DFT results

## RaBa2O2Te (Immm)
r2SCAN meta-GGA results
unit cell volume: 357.4 Å³
number of atoms in the cell: 12

## DyB3O6 (P2_1/c)
r²SCAN+rVV10 results
unit cell volume (Z = 4): 467.2 Å³